DFT results

We ran MACE-MPA-0 (machine-learned potential) on CdSnGe2O7 (C2, monoclinic) and found that its conventional cell volume (22 atoms) is 294.6 Å³.
When Sr2ZrTiO6 (Fm-3m, cubic) is calculated with MACE-MPA-0 (machine-learned potential), the unit-cell volume is 538.4 Å³, the number of formula units Z is 4 and the volume per atom is 13.46 Å³.
When MgGaAsO (Pca21, orthorhombic) is calculated with LDA, the unit cell volume (16 atoms) is 260.6 Å³.
When GeSi3C4 (P3m1, trigonal) is calculated with PET-OMat-S (machine-learned potential), the conventional cell volume is 87.19 Å³, the number of formula units Z is 1 and the volume per atom is 10.90 Å³.